* Nb4CN3 (space group Pmmm): SevenNet-0 (machine-learned potential) unit cell volume 89.24 Å³, number of atoms in the cell 8
* Ba2Ag7In (space group P-4m2): r2SCAN unit cell volume 254.3 Å³, number of atoms in the cell 10
* Cs2KFe3F12 (space group C2/m): r2SCAN unit cell volume 602.6 Å³, number of atoms in the cell 36
* ScInN2 (space group Pmma): r2SCAN unit cell volume 192.1 Å³, number of formula units Z 4, volume per atom 12.01 Å³
* 1T-TaS2: r2SCAN unit cell volume 61.32 Å³, number of atoms in the cell 3
* Pt2SiSn (space group Fdd2): r2SCAN unit cell volume 1138 Å³, number of formula units Z 16
* Ca2MnBr6 (space group R-3): r2SCAN+rVV10 unit cell volume (hexagonal axes) 817.6 Å³, number of formula units Z 3, volume per atom 30.28 Å³
* CrMo2Si2C5 (space group P3m1): SevenNet-l3i5 (machine-learned potential) (remark: doubtful: it relaxed to a cell whose proportions differ from the given one's by over 8%) unit cell volume 114.0 Å³, number of atoms in the cell 10
* BaBiO2Cl (space group Cmcm): r2SCAN unit cell volume 441.6 Å³, number of atoms in the cell 20
* K2CdBr2Cl2 (space group C2/m): r2SCAN unit cell volume 428.8 Å³, number of atoms in the cell 14
* Pd4Se (space group P-421c): r2SCAN unit cell volume 158.2 Å³, number of formula units Z 2
* Ge2Sb2Se2Te3 (space group Cm): PBE unit cell volume 554.7 Å³, number of atoms in the cell 18, volume per atom 30.81 Å³
* LaCu2Ag2Si2 (space group P2/m): r2SCAN unit cell volume (7 atoms) 121.3 Å³
* ordered InP0.8Sb0.2 (space group R3m): PET-OMAD-S+D3(BJ) (machine-learned potential) unit cell volume (hexagonal axes) 786.8 Å³, number of atoms in the cell 30, volume per atom 26.23 Å³
* Sc2CoRu2Si (space group Cmcm): PBEsol unit cell volume 352.3 Å³, number of formula units Z 4
* α′-FeCo: BEEF-vdW unit cell volume 23.48 Å³, number of atoms in the cell 2, volume per atom 11.74 Å³